{"compound": "Sr₃NpO₆", "space_group": "R3̄", "expt.": "Sr3NpO6 (phase not stated): formation enthalpy = -3125.8 kJ/mol (single crystal, 298 K)", "method": "r2SCAN meta-GGA", "energy above hull [meV/atom]": 0.0, "cohesive energy [eV/atom]": 5.94, "density [g/cm³]": 5.71, "formation energy with spin-orbit coupling [eV/atom]": -3.288}
{"compound": "Ba4Hf3O10", "space_group": "I4/mmm", "method": "r2SCAN meta-GGA", "energy above hull [meV/atom]": 0.0, "cohesive energy [eV/atom]": 6.83, "density [g/cm³]": 7.86, "formation energy with spin-orbit coupling [eV/atom]": -3.558}
{"compound": "CaCuScTe₃", "space_group": "Cmcm", "method": "r2SCAN+rVV10", "energy above hull [meV/atom]": 21, "cohesive energy [eV/atom]": 4.25, "density [g/cm³]": 5.61, "formation energy with spin-orbit coupling [eV/atom]": -1.229}
{"compound": "Tl₄InSbCl₁₂", "space_group": "P4/mmm", "method": "r2SCAN+rVV10", "energy above hull [meV/atom]": 0.0, "cohesive energy [eV/atom]": 2.94, "density [g/cm³]": 5.06, "formation energy with spin-orbit coupling [eV/atom]": -1.195}
{"compound": "FeAsSe", "space_group": "P21/c", "expt.": "density = 7.24 g/cm³ (arsenopyrite type, 298 K, X-ray density)", "method": "r2SCAN meta-GGA", "energy above hull [meV/atom]": 82, "cohesive energy [eV/atom]": 3.56, "density [g/cm³]": 7.40}
{"compound": "KRaAsS₄", "space_group": "P2₁/m", "method": "r2SCAN+rVV10", "energy above hull [meV/atom]": 2, "cohesive energy [eV/atom]": 3.77, "density [g/cm³]": 3.78, "formation energy with spin-orbit coupling [eV/atom]": -1.199}
{"compound": "NaDyIn₂Cl₆", "space_group": "R3", "method": "r2SCAN+rVV10", "remark": "4f levels left out", "energy above hull [meV/atom]": 25, "density [g/cm³]": 3.67}
{"compound": "Li₂FeSi₄O₁₀", "space_group": "P1̄", "method": "r2SCAN+U", "energy above hull [meV/atom]": 52, "density [g/cm³]": 2.77}
{"compound": "Tl₂BiF₅", "space_group": "Immm", "method": "r2SCAN meta-GGA", "energy above hull [meV/atom]": 50, "cohesive energy [eV/atom]": 3.57, "density [g/cm³]": 7.00, "formation energy with spin-orbit coupling [eV/atom]": -2.095}
{"compound": "LiPa₂UO₈", "space_group": "F222", "method": "r2SCAN meta-GGA", "energy above hull [meV/atom]": 12, "cohesive energy [eV/atom]": 7.12, "density [g/cm³]": 9.20, "formation energy with spin-orbit coupling [eV/atom]": -3.608}
{"compound": "KCu(HSeO₃)₂Br", "space_group": "P2/c", "method": "r2SCAN meta-GGA", "energy above hull [meV/atom]": 0.0, "cohesive energy [eV/atom]": 3.57, "density [g/cm³]": 3.72}
{"compound": "YNi2SbO6", "space_group": "R3", "method": "r2SCAN+U", "energy above hull [meV/atom]": 39, "density [g/cm³]": 6.11, "formation energy with spin-orbit coupling [eV/atom]": -2.087}
{"compound": "CaSn5Cl12", "space_group": "C2/m", "method": "r2SCAN+rVV10", "energy above hull [meV/atom]": 84, "cohesive energy [eV/atom]": 3.36, "density [g/cm³]": 3.37, "formation energy with spin-orbit coupling [eV/atom]": -1.390}
{"compound": "ordered Ba₀.₈₇₅Sr₀.₁₂₅TiO₃", "space_group": "I4mm", "method": "r2SCAN meta-GGA", "energy above hull [meV/atom]": 4, "cohesive energy [eV/atom]": 6.45, "density [g/cm³]": 5.87}
{"compound": "PtOF₂", "space_group": "Pca2₁", "method": "r2SCAN+rVV10", "energy above hull [meV/atom]": 40, "cohesive energy [eV/atom]": 3.81, "density [g/cm³]": 9.15, "formation energy with spin-orbit coupling [eV/atom]": -1.149}
{"compound": "KBiCuCl₆", "space_group": "C2", "method": "r2SCAN+rVV10", "energy above hull [meV/atom]": 50, "cohesive energy [eV/atom]": 3.03, "density [g/cm³]": 3.37, "formation energy with spin-orbit coupling [eV/atom]": -1.259}
{"compound": "NaCuZr₂F₁₁", "space_group": "P1̄", "method": "r2SCAN+U", "energy above hull [meV/atom]": 11, "density [g/cm³]": 3.78}
{"compound": "KNpF₆", "space_group": "Fm3̄m", "method": "r2SCAN meta-GGA", "energy above hull [meV/atom]": 5, "cohesive energy [eV/atom]": 4.83, "density [g/cm³]": 3.10, "formation energy with spin-orbit coupling [eV/atom]": -3.541}
{"compound": "LiAlF₄", "space_group": "P2₁/c", "method": "r2SCAN meta-GGA", "energy above hull [meV/atom]": 10, "cohesive energy [eV/atom]": 5.09, "density [g/cm³]": 3.15}
{"compound": "Cu(HSeO₃)₂", "space_group": "P2₁/c", "method": "r2SCAN meta-GGA", "energy above hull [meV/atom]": 0.0, "cohesive energy [eV/atom]": 3.65, "density [g/cm³]": 3.83}
{"compound": "CuSc₂NpO₈", "space_group": "C2/m", "method": "r2SCAN meta-GGA", "energy above hull [meV/atom]": 109, "cohesive energy [eV/atom]": 5.90, "density [g/cm³]": 5.87, "formation energy with spin-orbit coupling [eV/atom]": -2.681}
{"compound": "MnAsO₄", "space_group": "Pnma", "method": "r2SCAN+U", "energy above hull [meV/atom]": 36, "density [g/cm³]": 4.27}
{"compound": "Ca3PtSb2", "space_group": "Pnma", "method": "r2SCAN+rVV10", "energy above hull [meV/atom]": 6, "cohesive energy [eV/atom]": 4.21, "density [g/cm³]": 5.66, "formation energy with spin-orbit coupling [eV/atom]": -1.139}
{"compound": "ordered AgInTe₁.₅Se₀.₅", "space_group": "C2", "method": "r2SCAN+rVV10", "energy above hull [meV/atom]": 6, "cohesive energy [eV/atom]": 3.09, "density [g/cm³]": 5.90, "formation energy with spin-orbit coupling [eV/atom]": -0.358}
{"compound": "GdBN₂", "space_group": "R3̄c", "expt.": "density = 7.06 g/cm³ (rhombohedral, X-ray density, X-ray diffraction)", "method": "r2SCAN meta-GGA", "energy above hull [meV/atom]": 0.0, "cohesive energy [eV/atom]": 6.54, "density [g/cm³]": 7.09}
{"compound": "KErMgCl6", "space_group": "P-31c", "method": "r2SCAN+rVV10", "remark": "4f levels left out", "energy above hull [meV/atom]": 14, "density [g/cm³]": 2.91}
{"compound": "Li₂HfTeO₆", "space_group": "R3", "method": "r2SCAN meta-GGA", "energy above hull [meV/atom]": 0.0, "cohesive energy [eV/atom]": 5.21, "density [g/cm³]": 6.52, "formation energy with spin-orbit coupling [eV/atom]": -2.317}
{"compound": "Ca₃(PO₄)₂", "space_group": "P2₁/c", "expt.": "density = 2.863 g/cm³ (α, X-ray lattice parameters); Ca3(PO4)2 (phase not stated): cohesive energy = 7278 kJ/mol (298 K, enthalpy of atomisation at 298.15 K)", "method": "r2SCAN meta-GGA", "energy above hull [meV/atom]": 56, "cohesive energy [eV/atom]": 5.83, "density [g/cm³]": 2.53}
{"compound": "CaRh2P2", "space_group": "P3221", "method": "r2SCAN meta-GGA", "energy above hull [meV/atom]": 0.0, "cohesive energy [eV/atom]": 5.05, "density [g/cm³]": 5.80}
{"compound": "Ca₂BiInO₆", "space_group": "P2₁/c", "method": "r2SCAN meta-GGA", "energy above hull [meV/atom]": 0.0, "cohesive energy [eV/atom]": 4.76, "density [g/cm³]": 6.29, "formation energy with spin-orbit coupling [eV/atom]": -2.122}
{"compound": "CaZrS₃", "space_group": "Pnma", "method": "r2SCAN meta-GGA", "energy above hull [meV/atom]": 41, "cohesive energy [eV/atom]": 5.35, "density [g/cm³]": 3.62}
{"compound": "SrTa2O6", "space_group": "P-31m", "method": "r2SCAN meta-GGA", "energy above hull [meV/atom]": 36, "cohesive energy [eV/atom]": 7.12, "density [g/cm³]": 6.98, "formation energy with spin-orbit coupling [eV/atom]": -3.257}